DFT-r2SCAN run on HfZrCSb (P63mc) finished: energy above hull = 81 meV/atom, cohesive energy = 6.42 eV/atom, states at Fermi level = 0.46 per eV per atom, unenhanced Sommerfeld coefficient = 4.32 mJ/(mol K²), density = 9.47 g/cm³, formation energy with spin-orbit coupling = -0.869 eV/atom
r²SCAN+rVV10 run on Y4As3Te (P63/mmc, hexagonal) finished: energy above hull = 0.0 meV/atom, cohesive energy = 5.46 eV/atom, states at Fermi level = 0.22 per eV per atom, unenhanced Sommerfeld coefficient = 4.16 mJ/(mol K²), density = 5.75 g/cm³, formation energy with spin-orbit coupling = -1.821 eV/atom
DFT-r2SCAN run on Sc4Ag2InGa (R-3m) finished: energy above hull = 7 meV/atom, cohesive energy = 3.85 eV/atom, states at Fermi level = 0.59 per eV per atom, unenhanced Sommerfeld coefficient = 11.12 mJ/(mol K²), density = 5.93 g/cm³
DFT-r2SCAN run on Sr2Au3Ga2 (Cmcm) finished: energy above hull = 12 meV/atom, cohesive energy = 3.49 eV/atom, states at Fermi level = 0.37 per eV per atom, unenhanced Sommerfeld coefficient = 6.16 mJ/(mol K²), density = 9.23 g/cm³, formation energy with spin-orbit coupling = -0.709 eV/atom